Calculated properties

trigonal Hg3CrS2F6 [P-3m1] was studied in r2SCAN+rVV10 (remark: the magnetic order is undecided), where its magnetic moment per atom equals 0.17 μB/atom.
trigonal Ni2ZrTe2 (nickel zirconium telluride) [P-3m1] was studied in DFT (PBE), where its magnetic moment per atom equals 0.00 μB/atom.
Within r2SCAN meta-GGA, orthorhombic Li5Sn intermetallic [Cmcm] is found to have a magnetic moment per atom of 0.15 μB/atom.
Within r2SCAN+rVV10, rhombohedral PbGeF6 [R-3] is found to have a magnetic moment per atom of 0.00 μB/atom.
Li5Cu2Si2 [P-3m1] was studied in r2SCAN+rVV10, where its magnetic moment per atom equals 0.00 μB/atom.
Within DFT (PBE), tetragonal LiBaTaSe4 (lithium barium tantalum selenide) [I-4] is found to have a magnetic moment per atom of 0.00 μB/atom.
monoclinic K3Co5S9 (potassium cobalt sulfide) [Cm] was studied in r2SCAN meta-GGA, where its magnetic moment per atom equals 0.00 μB/atom.
orthorhombic IrZnAl intermetallic [Fdd2] was studied in r2SCAN meta-GGA, where its magnetic moment per atom equals 0.00 μB/atom.